First-principles data

## GeSiAs2Cl2 (Pmm2, orthorhombic)
PBE+D3(BJ) results
unit-cell volume (6 atoms): 152.9 Å³

## BaAu2GaIn (F222, orthorhombic)
r2SCAN+SOC results
unit-cell volume: 492.1 Å³
number of atoms in the cell: 20

## MgCoO3 (R-3, rhombohedral)
r2SCAN results
unit-cell volume (hexagonal axes, Z = 6): 279.9 Å³

## TiTaWMo (Pm, monoclinic)
r2SCAN+rVV10 results
unit-cell volume: 65.35 Å³
number of atoms in the cell: 4
volume per atom: 16.34 Å³

## manganous fluoride (P4/nbm, tetragonal)
PBEsol results
unit-cell volume (12 atoms): 138.3 Å³
volume per atom: 11.53 Å³

## Sr2Zn (I4/mmm, tetragonal)
HSE06 results
unit-cell volume (Z = 2): 233.0 Å³

## In2GaSb3 (P3m1, trigonal)
MACE-MPA-0 (machine-learned potential) results
unit-cell volume (Z = 2): 408.1 Å³

## Li2V3O5 (P42/m)
HSE06 results
unit-cell volume (Z = 2): 178.4 Å³

## Y5Cd (P4/mmm, tetragonal)
PBEsol results
unit-cell volume: 174.3 Å³
number of atoms in the cell: 6

## InAl2P3 (P3m1, trigonal)
PBEsol results
unit-cell volume: 132.0 Å³
number of formula units Z: 1

## magnesium ditantalate (C2/m, monoclinic)
rSCAN results
unit-cell volume (Z = 2): 221.5 Å³

## Zn2SiO4 (Pbam)
rigid-ion Morse (force field) results
unit-cell volume: 128.4 Å³
number of atoms in the cell: 14

## ZrCo2 (Fd-3m)
PBEsol results
unit-cell volume: 314.8 Å³
number of atoms in the cell: 24

## germanium carbide (P3m1, trigonal)
PET-MAD-S 1.6+D3(BJ) (machine-learned potential) results
unit-cell volume: 118.0 Å³
number of formula units Z: 5

## vanadium(III) oxyfluoride (Cmmm, orthorhombic)
r2SCAN+U results
unit-cell volume: 63.72 Å³
number of atoms in the cell: 6
volume per atom: 10.62 Å³

## CdZn4S2Te3 (R3m, rhombohedral)
HSE06 results
unit-cell volume (hexagonal axes, 30 atoms): 792.5 Å³